* CdMnTe₂ in P3̄m1: PBE conventional cell volume (4 atoms) 107.3 Å³
* ZnPdV₂O₆ in Cm: r2SCAN+U conventional cell volume (Z = 16) 1848 Å³
* Pd₅GaAs in P4/mmm: r²SCAN conventional cell volume (7 atoms) 107.9 Å³, volume per atom 15.41 Å³
* Hf₃Zr₂TaN₆ in P3m1: HSE06 conventional cell volume (12 atoms) 137.6 Å³, volume per atom 11.46 Å³
* potassium tetrafluoroscandate in I4̄m2: r²SCAN conventional cell volume 193.3 Å³, number of atoms in the cell 12, volume per atom 16.11 Å³
* Cd₃HgTe₄ in P4̄3m: revTPSS conventional cell volume 282.4 Å³, number of formula units Z 1
* LaYAg₂Bi₄ in P4mm: r2SCAN+rVV10 conventional cell volume (8 atoms) 215.8 Å³
* BP in R-3m: PBEsol conventional cell volume (hexagonal axes) 139.1 Å³, number of atoms in the cell 12
* Hf₃As₂Te₂ in R3̄m: r2SCAN+rVV10 conventional cell volume (hexagonal axes, Z = 3) 504.0 Å³
* LaBi3O4Te2 in P-1: r2SCAN+D4 conventional cell volume 412.2 Å³, number of atoms in the cell 20
* Lu₂Ti₃O₇S₂ in Cmc2₁: HSE06 conventional cell volume (56 atoms) 808.1 Å³, volume per atom 14.43 Å³
* Ca₃Li₂Zn₂P₄ in P3̄m1: HISS conventional cell volume 210.3 Å³, number of formula units Z 1
* CIPSe in P3̄1c: PBE+D3(BJ) conventional cell volume (Z = 2) 453.9 Å³
* TiSiC₂ in P3m1: PET-MAD-S 1.6 (machine-learned potential) conventional cell volume 92.97 Å³, number of atoms in the cell 8
* SiC in P-6m2: PBEsol conventional cell volume (2 atoms) 17.89 Å³
* MoWPt₄ in P6/mmm: r²SCAN conventional cell volume (6 atoms) 92.31 Å³
* AuIrF8 in C2/m: PBE conventional cell volume 356.0 Å³, number of atoms in the cell 20
* Y₅AsSb₄ in I4/mmm: r2SCAN+rVV10 conventional cell volume (20 atoms) 571.1 Å³
* hcp Al in P63/mmc: WC conventional cell volume 33.05 Å³, number of atoms in the cell 2, volume per atom 16.53 Å³
* MnNiP in Pnma: PET-OMat-S (machine-learned potential) conventional cell volume 136.1 Å³, number of formula units Z 4
* Ba2SOCl2 in C2: rev-vdW-DF2 conventional cell volume (Z = 2) 336.9 Å³
* Sr₂Pb in Pnma: r²SCAN conventional cell volume 469.5 Å³, number of formula units Z 4, volume per atom 39.12 Å³
* SrMgBi₂ in I4/mmm: PBEsol conventional cell volume 493.6 Å³, number of formula units Z 4, volume per atom 30.85 Å³
* Cs2PtC2 in P-3m1: PBE conventional cell volume 150.4 Å³, number of atoms in the cell 5